{"compound": "hexagonal NiSb (0001)/tetragonal TlInTe2 (211)", "method": "r2SCAN+rVV10", "minimum distance across the interface d_min [Å]": 2.44, "interfacial dipole energy [eV]": 0.29}
{"compound": "KNaGa2I4", "space_group": "No. 10", "method": "r2SCAN+rVV10 shifted to the HSE06 gap", "index of refraction at 589 nm approximately perpendicular to the bc-plane": 2.27, "refractive index at 589 nm for light polarized along b": 2.30, "n (λ = 589 nm, E at 3° to c)": 2.30}
{"compound": "BaCa2Mg", "space_group": "No. 123", "method": "r2SCAN+SOC", "density of states within about 0.2 eV of the Fermi energy [states/eV per atom]": 1.248, "mean Fermi speed [10⁵ m/s]": 2.854}
{"compound": "K2CeBr4F2", "space_group": "No. 12", "method": "r2SCAN+rVV10", "principal EFG component Vzz at the Br site [×10²¹ V/m²]": 8.62, "EFG asymmetry parameter η at the Br site": 0.97, "unsigned quadrupole coupling constant (QCC) of Br [MHz]": 64.4, "highest NQR transition frequency for Br [MHz]": 36.9, "principal EFG component Vzz at the F site [×10²¹ V/m²]": 2.67, "EFG asymmetry parameter η at the F site": 0.25}
{"compound": "Pt7Ga", "space_group": "No. 225", "method": "DFT (r2SCAN)", "nearest-neighbour Pt–Ga distance [Å]": 2.78, "first-neighbor distance r(Pt–Pt) [Å]": 2.78}
{"compound": "Zn3GaB6PO12", "space_group": "No. 160", "system": "CB electrons", "method": "r2SCAN with spin–orbit coupling", "highest power factor normalised by the relaxation time at 300 K [×10¹⁰ W/(m K² s)]": 3.1, "highest power factor normalised by the relaxation time at 600 K [×10¹⁰ W/(m K² s)]": 8.6, "highest power factor normalised by the relaxation time at 900 K [×10¹⁰ W/(m K² s)]": 16}
{"compound": "YPtGa", "space_group": "No. 62", "system": "(001) facet, top layer Y, then Pt", "method": "DFT (r2SCAN)", "tensile surface stress τ averaged over in-plane directions [N/m]": 1.8}
{"compound": "Rh5B4", "space_group": "No. 194", "method": "DFT (r2SCAN)", "unscreened Drude plasma frequency ħω_p [eV]": 3.73, "minimum unscreened plasma energy over polarizations [eV]": 3.65, "lowest plasmon excitation energy [eV]": 10.53, "solar absorptance at zero transmittance [%]": 49, "visible transmittance T_vis at a film thickness of 10 nm [%]": 29, "energy width ΔE of the hyperbolic window [eV]": 0.00}
{"compound": "TaNi3–ZnO (0001) interface", "method": "DFT (r2SCAN)", "γ_int [J m⁻²]": 0.57}
{"compound": "TiPtAl5", "space_group": "P4/mmm", "method": "SevenNet-0 (machine-learned potential)", "C44 [GPa]": 20.33, "VRH Poisson's ratio": 0.418, "polycrystalline P-wave velocity [km/s]": 4.985, "S-wave velocity of the polycrystalline material [km/s]": 1.874, "elastic Debye temperature θD [K]": 248.4}
{"compound": "ScPtPd2", "space_group": "No. 123", "system": "P = 15 GPa", "method": "PET-OMat-S (machine-learned potential)", "lowest Γ-point phonon frequency excluding acoustic modes (imaginary reported as negative) [cm-1]": 143.3}
{"compound": "Rb3PuO4", "space_group": "No. 13", "method": "r2SCAN+U", "energy above the ground-state hull [meV atom⁻¹]": 0.0, "D_calc [g/cm³]": 5.88}
{"compound": "Rb2PdF2Br2", "space_group": "No. 25", "method": "DD-RSH-CAM", "theoretical band gap [eV]": 5.2}
{"compound": "SrFe2OSe2", "space_group": "No. 59", "method": "DFT (r2SCAN)", "compression modulus [GPa]": 52}
{"compound": "YCu6Ge2", "space_group": "No. 123", "system": "(001) facet", "method": "DFT (r2SCAN)", "work function [eV]": 3.0}
{"compound": "La3Sb2S", "space_group": "No. 71", "method": "r2SCAN+rVV10", "average Bader volume of La [Å^3]": 24.0, "average Bader volume of Sb [Å^3]": 42.8, "average Bader volume of S [Å^3]": 32.1}
{"compound": "CuGaSi2O6", "space_group": "No. 155", "method": "SevenNet-0 (machine-learned potential)", "remark": "without LO-TO splitting", "maximum zone-center phonon frequency (no LO-TO splitting) [cm-1]": 813}
{"compound": "christelite (Cu2Zn3(SO4)2(OH)6·4H2O)", "method": "hybrid DFT (HSE06)", "size of the largest magnetic moment inside any copper atomic sphere [Bohr magnetons]": 0.77}
{"compound": "LiSr2(CN2)Br3", "space_group": "Fd-3m", "system": "Sr on Li's site", "method": "r2SCAN with HSE06 band edges", "remark": "further charges may be stable", "0–0 transition energy for hole capture starting from charge state 0 [eV]": 4.48, "structural relaxation energy after a defect of charge 0 captures a hole [eV]": 0.80, "mean phonon energy ħω for hole capture at q = 0 [meV]": 27, "lower limit of the Huang-Rhys parameter for hole capture at q = 0": 30.1, "classical barrier for nonradiative hole capture in charge state 0 [eV]": 4.25, "PL band maximum ħω_max for radiative capture of a VBM hole in charge state 0 [eV]": 3.68}
{"compound": "ZnPdF6", "space_group": "No. 148", "system": "antisite palladium on the zinc sublattice (PdZn), growth conditions giving the lowest defect formation energy", "method": "r2SCAN with HSE06 band edges", "remark": "further charges may be stable", "defect formation enthalpy with the Fermi energy at midgap [eV]": 0.06}
{"compound": "La4AsSe2S", "space_group": "No. 69", "method": "SevenNet-l3i5 (machine-learned potential)", "lowest Γ-point phonon frequency excluding acoustic modes (imaginary reported as negative) [cm-1]": 50.36}
{"compound": "Pt2CuZn6", "space_group": "No. 12", "method": "DFT (r2SCAN)", "Pt 5d projected DOS at the Fermi level (states/eV per Pt atom)": 0.17, "Cu 3d projected DOS at the Fermi level (states/eV per Cu atom)": 0.10, "Zn 3d projected DOS at the Fermi level (states/eV per Zn atom)": 0.006}
{"compound": "Rb2LiInF6", "space_group": "No. 225", "method": "r2SCAN with spin–orbit coupling", "hole-band spin splitting [meV]": 0.00, "linear-in-k valence-band spin-splitting parameter [eV Å]": 0.00, "conduction band spin-splitting energy [meV]": 0.00, "conduction band spin splitting parameter αc [eV Å]": 0.00}
{"compound": "La2Pt4GeP3", "space_group": "No. 115", "method": "DFT (r2SCAN)", "R at λ = 450 nm [%]": 45, "R at λ = 550 nm [%]": 44, "R at λ = 633 nm [%]": 43, "R at λ = 650 nm [%]": 43}